Calculated properties

When CaScAu4Al2 in R-3m is calculated with r2SCAN, the interband part of Im ε(ω) at a photon energy of 3 eV is 7.4 and the interband part of Im ε(ω) at a photon energy of 5 eV is 6.8.
We ran r2SCAN on Sn4AuIr3La2 in P-4m2 and found that its interband part of Im ε(ω) at a photon energy of 3 eV is 8.9 and its interband part of Im ε(ω) at a photon energy of 5 eV is 8.1.
When Bi2Pd2La in P4/nmm is calculated with r²SCAN+rVV10, the interband part of Im ε(ω) at a photon energy of 3 eV is 11 and the interband part of Im ε(ω) at a photon energy of 5 eV is 8.3.
When Al2Pd3Ca in P6/mmm is calculated with r2SCAN, the interband part of Im ε(ω) at a photon energy of 3 eV is 4.3 and the interband part of Im ε(ω) at a photon energy of 5 eV is 4.9.
We ran r2SCAN on CoNdSi in P4/nmm and found that its interband part of Im ε(ω) at a photon energy of 3 eV is 12 and its interband part of Im ε(ω) at a photon energy of 5 eV is 9.6.
When La2Pt3Ga in Fmmm is calculated with r2SCAN, the interband part of Im ε(ω) at a photon energy of 0.5 eV is 87, the interband part of Im ε(ω) at a photon energy of 0.75 eV is 58, the interband part of Im ε(ω) at a photon energy of 1 eV is 32, the interband part of Im ε(ω) at a photon energy of 1.25 eV is 22, the interband part of Im ε(ω) at a photon energy of 1.5 eV is 17 and the interband part of Im ε(ω) at a photon energy of 2 eV is 12.
When GaIn2Ag in Amm2 is calculated with r2SCAN, the interband part of Im ε(ω) at a photon energy of 0.5 eV is 65, the interband part of Im ε(ω) at a photon energy of 0.75 eV is 81, the interband part of Im ε(ω) at a photon energy of 1 eV is 63, the interband part of Im ε(ω) at a photon energy of 1.25 eV is 51, the interband part of Im ε(ω) at a photon energy of 1.5 eV is 35 and the interband part of Im ε(ω) at a photon energy of 2 eV is 18.
When Al5In in C2/m is calculated with r2SCAN, the interband part of Im ε(ω) at a photon energy of 0.5 eV is 222, the interband part of Im ε(ω) at a photon energy of 0.75 eV is 92, the interband part of Im ε(ω) at a photon energy of 1 eV is 46, the interband part of Im ε(ω) at a photon energy of 1.25 eV is 50, the interband part of Im ε(ω) at a photon energy of 1.5 eV is 47 and the interband part of Im ε(ω) at a photon energy of 2 eV is 20.